Simulation summary

* BaPdO3 in Pm-3m: LDA density of states within about 0.2 eV of the Fermi energy 1.040 states/eV per atom, energy per atom referenced to the P63mc structure 125.5 meV atom⁻¹